Calculated properties

PZr3 (Pnma); DFT-r2SCAN; formation energy relative to the convex hull 19 meV/atom; energy of cohesion 6.04 eV per atom; total DOS at the Fermi energy 0.81 per eV per atom; band value of the electronic specific heat coefficient 7.64 mJ/(mol K²); ρ_calc 6.35 g/cm3
GePtSm (Pnma); DFT-r2SCAN (remark: 4f levels left out); formation energy relative to the convex hull 16 meV/atom; total DOS at the Fermi energy 0.46 per eV per atom; band value of the electronic specific heat coefficient 3.30 mJ/(mol K²); ρ_calc 11.48 g/cm3; energy of formation including the spin-orbit interaction -1.183 eV per atom
AlHf3N5 (C2/m); PET-MAD, harmonic, at constant volume, on a structure that the potential relaxed and DFT didn't; constant-volume heat capacity CV at 298 K (MLIP, harmonic approximation) 162.9 J/(mol K)
Br6SSc4 (Pbam); r2SCAN+rVV10; formation energy relative to the convex hull 10 meV/atom; energy of cohesion 4.51 eV per atom; total DOS at the Fermi energy 0.32 per eV per atom; band value of the electronic specific heat coefficient 8.4 mJ/(mol K²); ρ_calc 3.85 g/cm3
NbV6W5 (Immm); DFT-r2SCAN; formation energy relative to the convex hull 38 meV/atom; energy of cohesion 6.24 eV per atom; total DOS at the Fermi energy 1.00 per eV per atom; band value of the electronic specific heat coefficient 28.3 mJ/(mol K²); ρ_calc 12.49 g/cm3; energy of formation including the spin-orbit interaction -0.041 eV per atom
AlRh3 (I4/mmm); DFT-r2SCAN; formation energy relative to the convex hull 67 meV/atom; energy of cohesion 5.49 eV per atom; total DOS at the Fermi energy 0.66 per eV per atom; band value of the electronic specific heat coefficient 6.16 mJ/(mol K²); ρ_calc 10.2 g/cm3; vs observed: AlRh3 (phase not stated): density = 10.089 g/cm³ (X-ray)
AcLaLi2Si2 (P-3m1); DFT-r2SCAN; formation energy relative to the convex hull 4 meV/atom; energy of cohesion 3.91 eV per atom; total DOS at the Fermi energy 0.10 per eV per atom; band value of the electronic specific heat coefficient 1.50 mJ/(mol K²); ρ_calc 4.93 g/cm3; energy of formation including the spin-orbit interaction -0.584 eV per atom
Bi2PdPt2 (R-3m); DFT-r2SCAN; formation energy relative to the convex hull 14 meV/atom; energy of cohesion 4.24 eV per atom; total DOS at the Fermi energy 0.38 per eV per atom; band value of the electronic specific heat coefficient 4.50 mJ/(mol K²); ρ_calc 14.21 g/cm3; energy of formation including the spin-orbit interaction -0.141 eV per atom
GaMgPd4Sc2 (R-3m); DFT-r2SCAN; formation energy relative to the convex hull 11 meV/atom; energy of cohesion 4.48 eV per atom; total DOS at the Fermi energy 0.51 per eV per atom; band value of the electronic specific heat coefficient 9.60 mJ/(mol K²); ρ_calc 7.74 g/cm3
CoFeSb4 (P2/m); PBEsol+DMFT; Sommerfeld coefficient γ 17.496 mJ/(mol K²)
FeCo2Pt6 (Fmmm); DFT-r2SCAN; formation energy relative to the convex hull 0.0 meV/atom; energy of cohesion 5.58 eV per atom; total DOS at the Fermi energy 0.45 per eV per atom; band value of the electronic specific heat coefficient 9.54 mJ/(mol K²); ρ_calc 17.5 g/cm3; energy of formation including the spin-orbit interaction -0.206 eV per atom
LaPt2Zn4 (P4_2/mnm); DFT-r2SCAN; formation energy relative to the convex hull 0.0 meV/atom; energy of cohesion 3.77 eV per atom; total DOS at the Fermi energy 0.40 per eV per atom; band value of the electronic specific heat coefficient 6.58 mJ/(mol K²); ρ_calc 10.67 g/cm3; energy of formation including the spin-orbit interaction -0.722 eV per atom
La2Zn (I4/mmm); DFT-r2SCAN; formation energy relative to the convex hull 0.0 meV/atom; energy of cohesion 3.35 eV per atom; total DOS at the Fermi energy 0.70 per eV per atom; band value of the electronic specific heat coefficient 4.98 mJ/(mol K²); ρ_calc 6.26 g/cm3
Al5LaNi2 (Immm); DFT-r2SCAN; 50 K vibrational entropy 12.8 J/(mol K); 100 K vibrational entropy 55.2 J/(mol K); 200 K vibrational entropy 144.8 J/(mol K); 298 K vibrational entropy 212.0 J/(mol K); 600 K vibrational entropy 343.2 J/(mol K); 1000 K vibrational entropy 443.2 J/(mol K)
CaFe2SiP (I4mm); PBEsol+DMFT; Sommerfeld coefficient γ 13.330 mJ/(mol K²)
ZrV2C2 (R-3m); PBEsol+DMFT; Sommerfeld coefficient γ 6.040 mJ/(mol K²)